Computed values

Formula  Symmetry  System  Theory  Remark  Result
β-Ga$_2$O$_3$  C2/m  Be replacing Ga adjacent to Li replacing Ga  DFT-HSE06  the host may rearrange around Be_Ga–Li_Ga(+2); another spin is within 0.1 eV  total magnetic moment in charge state +2 3 μ_B
Pm-3m FeCo (110) deposited on P4$_2$/mnm SnO$_2$ (100)  -  -  r2SCAN+rVV10  this method failed a lab check: work of separation  interface separation energy 2.45 J/m²